PBE0 predicts that NaCd2AlTe4 (No. 121) has a cell volume (16 atoms) of 556.0 Å³ and a volume per atom of 34.75 Å³.

DFT (PBE) predicts that ZnMnFeF6 (No. 12) has a cell volume (36 atoms) of 458.3 Å³.

DFT (PBEsol) gives MnP (Pnma) a cell volume of 91.73 Å³ and a number of formula units Z of 4.

MACE-MPA-0 (machine-learned potential) gives In4Ga2P3As3 (No. 8) a cell volume (Z = 2) of 627.0 Å³ and a volume per atom of 26.12 Å³.